crystal optics for second-harmonic generation (r²SCAN's bands, shifted to HSE06's gap) predicts that Rb2ZnTiO4 (Cmc21) (wavelength: 1064) has a spatial walk-off in the optimum phase-matching direction for SHG of 1064 nm light of 2.7 degrees, an optical birefringence at 1064 nm of 0.077 and a shortest phase-matched second-harmonic wavelength of 308 nm.